Simulation summary

SrTiNbIr2 in I-4m2, tetragonal | r2SCAN meta-GGA | Sr 4d PDOS at EF (states/eV/Sr atom) 0.40 | Ti 3d PDOS at EF (states/eV/Ti atom) 0.90 | Nb 4d PDOS at EF (states/eV/Nb atom) 0.95 | Ir 5d PDOS at EF (states/eV/Ir atom) 0.22